Simulation summary

| Compound | Space group | System | Functional | 900 K Seebeck coefficient when doped to 1e+18 carriers per cubic centimeter [μV/K] | 900 K Seebeck coefficient when doped to 1e+19 carriers per cubic centimeter [μV/K] | 900 K Seebeck coefficient when doped to 1e+20 carriers per cubic centimeter [μV/K] | 900 K Seebeck coefficient when doped to 1e+21 carriers per cubic centimeter [μV/K] |
|---|---|---|---|---|---|---|---|
| terbium orthotantalate | P2/c, #13 | hole-type charge carriers | r2SCAN + spin-orbit coupling | 805 | 606 | 410 | 229 |
| SrNb2V2O11 | Cm | electrons | r2SCAN + spin-orbit coupling | -757 | -559 | -364 | -186 |